[r2SCAN+U] K3CeSb2O6 [P-3m1, no. 164]: site-resolved magnetic moment (Ce) = 0.94 Bohr magnetons
[r²SCAN] Ba4InO [I41/a]: site-resolved magnetic moment (In) = -0.13 Bohr magnetons
[r2SCAN+U] Li2SrNpCl8 [P2/m, no. 10]: site-resolved magnetic moment (Np) = 2.86 Bohr magnetons
[r²SCAN] Cr2Ni9Sn [P4/mmm, no. 123]: site-resolved magnetic moment (Cr) = 2.53 Bohr magnetons
[r²SCAN] Gd2FeCo2 [Immm, no. 71]: site-resolved magnetic moment (Gd) = 7.42 Bohr magnetons, site-resolved magnetic moment (Fe) = -2.76 Bohr magnetons, site-resolved magnetic moment (Co) = -1.52 Bohr magnetons
[r²SCAN] ScMg2 [P6/mmm, no. 191]: site-resolved magnetic moment (Sc) = 0.30 Bohr magnetons
[r²SCAN] UPu2S6 [Immm, no. 71]: site-resolved magnetic moment (U) = 1.64 Bohr magnetons, site-resolved magnetic moment (Pu) = 4.28 Bohr magnetons
[r²SCAN] Nb3Co5B2 [P4/mbm, no. 127]: site-resolved magnetic moment (B) = -0.04 Bohr magnetons